NiPdCuGa in I-4m2 was studied in r2SCAN meta-GGA, where its small-sphere absorption in water over the 400–700 nm range equals 20 μm²/μm³ and its small-sphere absorption in water over the 700–1350 nm range equals 5.3 μm²/μm³.
GaN(110) [F-43m] deposited on KMgF3(110) [Pm-3m] was studied in r2SCAN+rVV10 with HSE06 band edges, where its hole barrier from the film into the substrate equals 4.48 eV and its electron barrier from the substrate into the film equals -2.31 eV.
Dy(IO3)3 in P21/c was studied in r2SCAN meta-GGA, where its hole effective mass at 14 degrees from the crystallographic c direction equals 3.4 m0, its hole effective mass along b equals 8.6 m0 and its valence-band hole effective mass at an angle of 14° to the reciprocal axis a* equals 9.1 m0.
Within r2SCAN meta-GGA, NaGdRe4O16·4H2O in P-4n2 is found to have a highest phonon frequency ω_max of 3626 cm-1, a highest zone-center longitudinal optical phonon frequency of 3626 cm-1, a phonon band centre of 684 cm-1, a Debye temperature θD from the average phonon frequency of 1312 K, a widest phononic band gap of 1822 cm-1 and a ZPE of 127.2 meV/atom.